TaAg2NaSeS3 (Pmn2_1, No. 31) | HSE06 | maximum phonon frequency ω_max at Γ (HSE06, no NAC) 430 1/cm | IR intensity of the strongest mode (HSE06) 601 km/mol per formula unit | HSE06 total integrated infrared absorption intensity per unit volume 9.64 km/mol per Å³ | strongest IR line intensity normalized to the sum of all IR intensities, calculated with HSE06 30 % | strongest IR-active phonon frequency from the HSE06 hybrid functional 405 1/cm